Al4Pd3MgLa2 [P-4m2] by DFT-r2SCAN => distance to the convex hull 72 meV atom⁻¹, E_coh 4.34 eV per atom, electronic DOS g(EF) 0.73 per eV per atom, Sommerfeld constant without mass enhancement 17.2 mJ/(mol K²), crystallographic density Dx 5.88 g/cc
Rh9Mo2V [P4/mmm] by DFT-r2SCAN => distance to the convex hull 41 meV atom⁻¹, E_coh 5.68 eV per atom, electronic DOS g(EF) 0.68 per eV per atom, Sommerfeld constant without mass enhancement 19.3 mJ/(mol K²), crystallographic density Dx 11.68 g/cc
Ga7AuCa2 [P4mm] by DFT-r2SCAN => distance to the convex hull 0.0 meV atom⁻¹, E_coh 3.24 eV per atom, electronic DOS g(EF) 0.21 per eV per atom, Sommerfeld constant without mass enhancement 4.8 mJ/(mol K²), crystallographic density Dx 6.44 g/cc, E_form (SOC) -0.506 eV per atom
LaAuAsF [P4/nmm] by DFT-r2SCAN => distance to the convex hull 45 meV atom⁻¹, E_coh 4.85 eV per atom, electronic DOS g(EF) 0.007 per eV per atom, Sommerfeld constant without mass enhancement 0.064 mJ/(mol K²), crystallographic density Dx 9.40 g/cc, E_form (SOC) -2.078 eV per atom
BaSn [I41/amd] by DFT-r2SCAN => distance to the convex hull 36 meV atom⁻¹, E_coh 3.46 eV per atom, electronic DOS g(EF) 0.23 per eV per atom, Sommerfeld constant without mass enhancement 1.08 mJ/(mol K²), crystallographic density Dx 5.28 g/cc, E_form (SOC) -0.814 eV per atom
Re4SmSi2 [P42/mnm] by DFT-r2SCAN (remark: 4f levels left out) => distance to the convex hull 18 meV atom⁻¹, electronic DOS g(EF) 0.51 per eV per atom, Sommerfeld constant without mass enhancement 8.40 mJ/(mol K²), crystallographic density Dx 13.96 g/cc, E_form (SOC) -0.478 eV per atom
Zn2Au4Mg3 [C2/m] by DFT-r2SCAN => distance to the convex hull 68 meV atom⁻¹, E_coh 2.83 eV per atom, electronic DOS g(EF) 0.26 per eV per atom, Sommerfeld constant without mass enhancement 5.58 mJ/(mol K²), crystallographic density Dx 10.86 g/cc, E_form (SOC) -0.418 eV per atom
Y2CuGe3 [Pmm2] by DFT-r2SCAN => distance to the convex hull 48 meV atom⁻¹, E_coh 4.66 eV per atom, electronic DOS g(EF) 0.38 per eV per atom, Sommerfeld constant without mass enhancement 5.34 mJ/(mol K²), crystallographic density Dx 6.36 g/cc
Ir2NiCoLa8 [Cmmm] by DFT-r2SCAN => distance to the convex hull 55 meV atom⁻¹, E_coh 4.95 eV per atom, electronic DOS g(EF) 0.76 per eV per atom, Sommerfeld constant without mass enhancement 21.5 mJ/(mol K²), crystallographic density Dx 6.82 g/cc, E_form (SOC) -0.353 eV per atom
Ni4La3P4O2 [I4/mmm] by DFT-r2SCAN => distance to the convex hull 11 meV atom⁻¹, E_coh 5.53 eV per atom, electronic DOS g(EF) 0.39 per eV per atom, Sommerfeld constant without mass enhancement 12.0 mJ/(mol K²), crystallographic density Dx 6.31 g/cc
GeSb3Te6 [P21/m] by r2SCAN+rVV10 => distance to the convex hull 65 meV atom⁻¹, E_coh 2.80 eV per atom, electronic DOS g(EF) 0.34 per eV per atom, Sommerfeld constant without mass enhancement 8.0 mJ/(mol K²), crystallographic density Dx 6.10 g/cc, E_form (SOC) -0.048 eV per atom
Ru4Hf3Mg [P4/mmm] by DFT-r2SCAN => distance to the convex hull 36 meV atom⁻¹, E_coh 6.40 eV per atom, electronic DOS g(EF) 0.41 per eV per atom, Sommerfeld constant without mass enhancement 7.60 mJ/(mol K²), crystallographic density Dx 12.19 g/cc, E_form (SOC) -0.656 eV per atom
Nb14TaSb [P4/mmm] by DFT-r2SCAN => distance to the convex hull 48 meV atom⁻¹, E_coh 6.34 eV per atom, electronic DOS g(EF) 1.10 per eV per atom, Sommerfeld constant without mass enhancement 41.4 mJ/(mol K²), crystallographic density Dx 9.11 g/cc, E_form (SOC) -0.053 eV per atom
Sc5YAs6 [C2/m] by DFT-r2SCAN => distance to the convex hull 15 meV atom⁻¹, E_coh 5.07 eV per atom, electronic DOS g(EF) 0.10 per eV per atom, Sommerfeld constant without mass enhancement 2.9 mJ/(mol K²), crystallographic density Dx 4.97 g/cc
Bi3Ti4 [I-43d] by DFT-r2SCAN => distance to the convex hull 74 meV atom⁻¹, E_coh 3.84 eV per atom, electronic DOS g(EF) 0.53 per eV per atom, Sommerfeld constant without mass enhancement 8.75 mJ/(mol K²), crystallographic density Dx 8.84 g/cc, E_form (SOC) -0.150 eV per atom
FeV3Zr2 [P63/mmc] by DFT-r2SCAN => distance to the convex hull 7 meV atom⁻¹, E_coh 5.06 eV per atom, electronic DOS g(EF) 0.81 per eV per atom, Sommerfeld constant without mass enhancement 11.46 mJ/(mol K²), crystallographic density Dx 6.66 g/cc